Computed values

## LiZrTaNbC₂S₂ in P6₃mc, No. 186
DFT-r2SCAN results
conventional cell volume: 221.3 Å³
number of atoms in the cell: 16

## sodium orthovanadate in P-43m, No. 215
mBEEF results
unit cell volume: 117.7 Å³
number of formula units Z: 1